Task: estimate the r²SCAN result for hexagonal Au3In2Tb in P63/mmc.
Answer: formation energy -0.60 eV per atom

Task: estimate the rSCAN result for IrSb3Se3S5 in Cm (remark: doubtful: it includes the strain energy of another functional's geometry).
Answer: formation energy -0.27 eV per atom

Q: What does r²SCAN give for rhombohedral Li4Pa3Se8Zr in R-3m?
A: The formation energy is -1.51 eV per atom.

Task: estimate the PBE0 result for cubic double perovskite strontium aluminum tantalate.
Answer: formation energy -3.20 eV per atom

Q: What does r²SCAN give for hexagonal Ge2SiSr2Zn in P63/mmc?
A: The formation energy is -0.55 eV per atom.

Q: What does r2SCAN+U+rVV10 give for MoN2F4 in P-1?
A: The formation energy is -1.85 eV per atom.

Q: What does r²SCAN give for orthorhombic Mg3Sr2 in Cmce?
A: The formation energy is -0.04 eV per atom.

Q: What does r2SCAN+U give for hexagonal NiTeO3 (nickel tellurite) in P63?
A: The formation energy is -1.19 eV per atom.

Q: What does r²SCAN give for CaAlNbO5 in C2/c?
A: The formation energy is -3.21 eV per atom.

Q: What does PET-MAD-S 1.6 (machine-learned potential) give for Au2In2Bi in Cmc21?
A: The formation energy is -0.13 eV per atom.

Q: What does r²SCAN give for TaIr2 in C2/m?
A: The formation energy is -0.66 eV per atom.

Q: What does TPSS give for trigonal Pb2S2SnTe in P-3m1 (remark: doubtful: it includes the strain energy of another functional's geometry)?
A: The formation energy is -0.46 eV per atom.